Compound  Space group  System  Functional  Remark  Result
C32H22F10N2O6  #2  -  r2SCAN+rVV10 shifted to the HSE06 gap  -  onset of direct absorption at 1 per μm 3.57 eV; theoretical onset above band gap 0.04 eV; onset of direct absorption at 10 per μm 3.57 eV; direct absorption at 589 nm 0.00 per μm; efficiency of an ideal solar cell 0.5 μm thick by direct absorption 0.9 %
PaPt2Al  #194  -  r2SCAN, for the best-conducting or the mean polarisation  above a zero of ε1 at 0.97 eV that is too damped to count  energy of the lowest plasmon for the best-conducting or the mean polarisation 16.46 eV
Sn2As2Te5  P-3m1  -  r2SCAN+rVV10  -  shear modulus 26.9 GPa; Young's modulus 65.8 GPa; Poisson ratio 0.22; density 6.42 g/cm³; hydrostatic bulk modulus 37.3 GPa; universal anisotropy index 2.4
orthorhombic calcium zirconate  -  O vacancy defect, 4c position, (x, y, z) = (0.46, 0.25, 0.61), growth chemical potentials minimizing the defect's E_form  r2SCAN with HSE06 band edges  further charges may be stable  formation energy with Fermi level in mid gap -1.15 eV
NiPtCu8  P2/m  -  PBEsol  -  formation energy -0.04 eV per atom
CsHoCdTe3  Cmcm  -  Boltzmann equation in r2SCAN+rVV10  -  share of the lattice thermal conductivity that is tunnelling between modes at 300 K by the Boltzmann equation in r2SCAN 6.76 %; ratio of the lattice thermal conductivity in r2SCAN with dispersion forces at 300 K in the best direction to that in the worst 3.49; lattice thermal conductivity in r2SCAN with dispersion forces at 300 K in the worst direction 0.46 W/(m K); mean width of the phonons, as a share of their frequency, in r2SCAN with dispersion forces at 300 K 2.1 %; mean lattice thermal conductivity at 300 K by the Boltzmann equation in r2SCAN 1.08 W/(m K)
BaTi2F10  #15  -  r2SCAN  without LO-TO splitting  highest zone-center phonon 683 cm⁻¹
AgPd2Zn  P4/mmm  started as Cmmm  r2SCAN  -  density of states within about 0.2 eV of the Fermi level 0.190 states/eV per atom; mean Fermi velocity 7.729 10⁵ m/s; shear modulus (Hill average) 33.07 GPa; Young's modulus (Hill average) 92.32 GPa; energy relative to the Fm-3m structure 11.00 meV/atom; Poisson's ratio (Hill average) 0.396
Li2MgGa  #225  -  HSE12s  -  lowest optical phonon at the zone centre (negative if imaginary) 150.2 cm⁻¹
monoclinic dysprosium oxide  -  Nd replacing Dy, Wyckoff 4i, at 0.14 0 0.49 in direct coordinates  r2SCAN with HSE06 band edges  further charges may be stable  emission width at 300 K (electron capture at charge +1) 0.64 eV
lithium peroxide  #71  -  r2SCAN shifted to the HSE06 gap  -  refractive index at 589 nm (along a) 1.52; refractive index at 589 nm (along b) 1.80; refractive index at 589 nm (along c) 1.50
Na4SnO3  #9  -  r2SCAN  -  powder d 6.01 pm/V; largest d with pump and harmonic polarised alike 14.3 pm/V; Miller ratio 0.392 pm/V
TiNi9Ge2  #123  -  r2SCAN  -  mean Bader basin volume (Ti) 8.7 Å³; mean Bader basin volume (Ni) 11.1 Å³; mean Bader basin volume (Ge) 12.4 Å³
SrAgZnAl2  #44  -  r2SCAN  -  mean Bader basin volume (Sr) 19.5 Å³; mean Bader basin volume (Ag) 26.0 Å³; mean Bader basin volume (Zn) 23.6 Å³; mean Bader basin volume (Al) 19.3 Å³
LaIrO3  #62  -  r2SCAN  -  cohesive energy with spin-orbit coupling 6.00 eV/atom
Co9Si4B2  #121  -  r2SCAN  -  shear modulus 121 GPa; Young's modulus 310 GPa
CuGaAl4  #141  -  r2SCAN  -  unscreened plasma energy of free electrons 5.84 eV; least unscreened plasma energy over polarisations 5.58 eV; lowest plasmon 15.23 eV; sunlight absorbed by an opaque piece 38 %; daylight through a 10 nm film 8 %; width of hyperbolic range 0.00 eV
Co9Se6S2  Fm-3m  (110) surface  PET-MAD  -  adsorption energy of whole NH3 by a learned potential, which relaxed the structures -1.14 eV
Cu8SnS8  #115  -  r2SCAN  -  states at the Fermi level 0.66 per eV per atom
glassy SiSe (atomic ratio Si:Se = 16:84)  -  -  r2SCAN+rVV10  a learned potential made the glass  density 3.725 g/cm³; Young's modulus 10.685 GPa; mean coordination 2.323; mean bond length 2.322 Å; formation energy -0.150 eV/atom
Zr3S  #63  -  r2SCAN  -  absorption of a small sphere in water (400 to 700 nm) 14 μm²/μm³; absorption of a small sphere in water (700 to 1350 nm) 4.2 μm²/μm³
Y2FeIr4B4  #69  -  r2SCAN  -  quadrupole coupling size (B) 0.893 MHz; highest NQR line (B) 0.496 MHz
double perovskite Ca2FeOsO6  -  calculated at 300 K  r2SCAN+U  -  frequency below which heat is carried (50%) 77 cm-1; frequency below which heat is carried (90%) 191 cm-1
Fr2MnF6  #225  -  r2SCAN+U  -  other spins edge below the valence band top 0.50 eV; other spins edge above the conduction band bottom 0.67 eV